DFT results

With r2SCAN+rVV10 with HSE06 band edges, we obtain for a film of CoSi(111) on MgAs₄(100) (remark: this method failed a lab check: a barrier's change between two metals on one substrate) an electron barrier of 0.76 eV and a hole barrier of 0.65 eV.

With r2SCAN with HSE06 band edges, we obtain for Ta in contact with AlGaN₂(0001̄) (remark: this method failed its lab check) an electron barrier of 1.44 eV and a hole barrier of 2.75 eV.

With r2SCAN+rVV10 with HSE06 band edges, we obtain for a film of TaC(100) on MgF₂(110) (remark: this method failed a lab check: a barrier's change between two metals on one substrate) an electron barrier of 1.85 eV and a hole barrier of 7.78 eV.

Calculations on Pd(001) contact on GaAs(001) with As replaced by C at the interface (1.56×10¹⁴ cm⁻²) with DFT (r2SCAN) (remark: an idealized interface; this method failed its lab check on Si and Ge) yield an electron barrier of 0.71 eV and a hole barrier of 0.25 eV.

Calculations on a-Pr₀.₆Al₀.₄O₁.₅/Si with r2SCAN with hybrid band edges (remark: a learned potential made the glass; this method failed its lab check; 4f levels left out) yield an electron barrier of 1.783 eV and a hole barrier of 2.85 eV.

Calculations on a-Ba₀.₈Ta₀.₂O₁.₃/GaN with r2SCAN with hybrid band edges (remark: a learned potential made the glass; this method failed a lab check: barrier for electrons) yield an electron barrier of 1.407 eV.

With r2SCAN+rVV10 with HSE06 band edges, we obtain for a film of Co₂B(101) on RuSi(110) (remark: this method failed a lab check: a barrier's change between two metals on one substrate) an electron barrier of 0.45 eV and a hole barrier of 0.25 eV.

Calculations on a Cu(001) coating on rock salt-structured CaO(001) with r2SCAN+rVV10 with HSE06 band edges yield an electron barrier of 2.68 eV.

Calculations on a film of Zr(0001) on Ge₂As₂Te₅(0001) with r2SCAN+rVV10 with HSE06 band edges (remark: this method failed a lab check: a barrier's change between two metals on one substrate) yield an electron barrier of -0.06 eV and a hole barrier of 0.51 eV.

Calculations on a film of Ta₄AlC₃(0001) on rhombohedral Ga₂O₃(0001) with r2SCAN+rVV10 with HSE06 band edges (remark: this method failed a lab check: a barrier's change between two metals on one substrate) yield an electron barrier of 0.203 eV and a hole barrier of 4.43 eV.

With r2SCAN+rVV10 with HSE06 band edges, we obtain for a film of TaB₂(0001) on CuScO₂(112̄2) (remark: this method failed a lab check: a barrier's change between two metals on one substrate) an electron barrier of 1.54 eV and a hole barrier of 2.11 eV.

With r2SCAN+rVV10 with HSE06 band edges, we obtain for monolayer SnSe on Au(100) (remark: this method failed a lab check: a barrier's change between two contacts, against spectra) an electron barrier of 0.909 eV and a hole barrier of 0.636 eV.

With DFT (r2SCAN), we obtain for phosphorus replacing germanium at the interface between NiGe(010) and Ge(001) (1.55×10¹⁴ cm⁻²) (remark: the Fermi level reaches a band edge; a lone dopant may differ; an idealized interface; this method failed its lab check) an electron barrier of 0.33 eV and a hole barrier of 0.03 eV.

Calculations on a Pb(111) coating on thortveitite-structured Sc₂Si₂O₇(110) with r2SCAN+rVV10 with HSE06 band edges yield an electron barrier of 1.78 eV.

Calculations on a Rh(001) coating on SrO-ended cubic perovskite-structured SrTiO₃(001) with r2SCAN+rVV10 with HSE06 band edges yield an electron barrier of 0.948 eV.

Calculations on a-La₀.₇Si₀.₃O₁.₆₅/GaN with r2SCAN with hybrid band edges (remark: a learned potential made the glass; this method failed a lab check: barrier for electrons) yield an electron barrier of 2.487 eV.

Calculations on Fm-3m Al(100) on I41/amd ScVO4(101) with r2SCAN+rVV10 with HSE06 band edges (remark: this method failed a lab check: a barrier's change between two metals on one substrate) yield an electron barrier of 0.264 eV and a hole barrier of 3.88 eV.

Calculations on the TiN(100)–1L-MoSSe (Se side down) interface with r2SCAN+rVV10 with HSE06 band edges (remark: this method failed a lab check: a barrier's change between two contacts, against spectra) yield an electron barrier of 0.267 eV and a hole barrier of 1.68 eV.

Calculations on TiGa3 on ZnO(10-10) with r2SCAN with HSE06 band edges (remark: this method failed its lab check) yield an electron barrier of -0.27 eV and a hole barrier of 2.77 eV.

Calculations on a film of NbPd₃(112) on KO(111) with r2SCAN+rVV10 with HSE06 band edges (remark: this method failed a lab check: a barrier's change between two metals on one substrate) yield an electron barrier of 3.31 eV and a hole barrier of 0.932 eV.

With r2SCAN+rVV10 with HSE06 band edges, we obtain for Au(111) on Ga2O3(01−12) (corundum structure) an electron barrier of 1.70 eV. In experiments on Au on Ga2O3 (β), the Schottky barrier for electrons is 1.71 eV (single crystal, (010) face, 300 K, inhomogeneous barrier, internal photoemission).

With r2SCAN+rVV10 with HSE06 band edges, we obtain for the Ta(100)–1L-SnSe₂ interface (remark: the sheet didn't stay whole; this method failed a lab check: a barrier's change between two contacts, against spectra) an electron barrier of 0.288 eV and a hole barrier of 1.147 eV.

With r2SCAN+rVV10 with HSE06 band edges, we obtain for a film of Rh(100) on In₂O₃(100) (remark: this method failed a lab check: a barrier's change between two metals on one substrate) an electron barrier of 0.03 eV and a hole barrier of 2.57 eV.

Calculations on a Zn(0001) coating on ZrO₂(100) (polar orthorhombic hafnia type) with r2SCAN+rVV10 with HSE06 band edges yield an electron barrier of 0.99 eV.